Simulation summary

- Nb3Au (space group Cmmm): r2SCAN intrinsic resistivity at 300 K 18.8 μΩ-cm
- PtTa on amorphous HfSiO4: r2SCAN (remark: a learned potential made the glass; this method failed a lab check: effective work function on HfO₂) effective work function 4.504 eV
- orthorhombic Na2TiCl4(010) (space group Pbam, no. 55), Cl-terminated, with Na beneath: r²SCAN+U surface energy 0.29 J/m²
- tetragonal BaRhSn5 (space group P4/mmm, no. 123): r2SCAN CIELAB lightness L* 83, CIELAB a* -1, b* (CIELAB color) 1, C* 2